{"formula": "monoclinic Mo2Cr3C2", "sg": "C2/m, monoclinic", "xc": "r2SCAN", "shortest distance from Cr to its first shell of neighbours [Å]": 2.018, "longest distance from Cr to its first shell of neighbours [Å]": 2.095}